Calculated properties

According to optB86b-vdW, BF6NO (space group Cm) has a net magnetic moment of 0.00 μB/formula unit.
At the DFT-r2SCAN level, Co2La (space group R3m) shows a net magnetic moment of 0.07 μB/formula unit.
According to r²SCAN+rVV10, S2Sb2Se (space group R-3m) has a net magnetic moment of 0.00 μB/formula unit.
According to DFT-r2SCAN, GaN8Zr7 (space group Fm-3m) has a net magnetic moment of 0.00 μB/formula unit.
At the DFT-r2SCAN level, C2GeV3 (space group P63/mmc) shows a net magnetic moment of 0.00 μB/formula unit.
At the DFT-r2SCAN level, BaCrO6RuSr (space group F-43m) shows a net magnetic moment of 0.00 μB/formula unit.
According to DFT-r2SCAN, CsFeTe2Ti2 (space group P4/mmm) (remark: the magnetic order is undecided) has a net magnetic moment of 0.44 μB/formula unit.
At the DFT-r2SCAN level, Ru2TaSn (space group I4/mmm) shows a net magnetic moment of 0.00 μB/formula unit.
At the DFT-HSE06 level, FeNbO6Sr2 (space group Fm-3m) (remark: other calculations of this phase find no net moment) shows a net magnetic moment of 5.0 μB/formula unit.
At the DFT-HSE06 level, ZrMn2 (space group Fd-3m) shows a net magnetic moment of 4.95 μB/formula unit.
At the PBE0 level, A15 GeNb3 shows a net magnetic moment of 0.00 μB/formula unit.
According to r²SCAN+U, CdMn4O5 (space group I-4) has a net magnetic moment of 0.00 μB/formula unit.
At the r²SCAN+rVV10 level, Cs2S2O3·H2O (space group C2/m) shows a net magnetic moment of 0.00 μB/formula unit.
According to DFT-r2SCAN, Cu3Lu4Sn4Zn (space group P3m1) has a net magnetic moment of 0.00 μB/formula unit.
At the r²SCAN+U level, Co3Na4O10Ti2 (space group P-1) shows a net magnetic moment of 1.00 μB/formula unit.
According to DFT-PBEsol, GeMn4Si3 (space group R3) has a net magnetic moment of 3.85 μB/formula unit.